{"formula": "B1 chromium nitride", "xc": "GGA-PBEsol", "remark": "other calculations of this phase find no net moment", "net magnetic moment [μB/formula unit]": 1.77}
{"formula": "La3Bi3O11", "sg": "Pn-3", "xc": "r²SCAN", "net magnetic moment [μB/formula unit]": 0.00}
{"formula": "BaCa7F16", "sg": "Fm-3m", "xc": "r²SCAN", "magnetic moment [μB per formula unit]": 0.00}
{"formula": "NeWS2", "sg": "P-6m2", "xc": "r2SCAN+rVV10", "magnetic moment [μB/formula unit]": 0.00}
{"formula": "YbUO4", "sg": "P4/mbm", "xc": "r²SCAN", "magnetic moment per formula unit [μB]": 0.00}
{"formula": "Co3Nb4O12F2", "sg": "R-3m", "xc": "r²SCAN", "remark": "another spin order may be lower", "total spin moment [μB per formula unit]": 3.00}
{"formula": "Ba6RhAg2", "sg": "P2_1/c", "xc": "r²SCAN", "total magnetic moment [μB/formula unit]": 0.00}
{"formula": "YMgCo2Ni2", "sg": "Imm2", "xc": "r²SCAN", "magnetic moment per formula unit [μB]": 3.39}